Simulation summary

(100)-oriented Sc₂La₂Sb₂P surface (I4/mmm), 4.8 Å thick film / HSE06 / mean density of states in a window of roughly ±0.2 eV centred on E_F: 0.896 states/eV per atom
intermetallic Zr₂TaFe₆ (R3̄m) / r2SCAN / ρ_calc: 8.92 g/cc / energy above the convex hull of competing phases: 11 meV/atom / E_coh: 5.41 eV per atom / electronic DOS g(E_F): 0.66 per eV per atom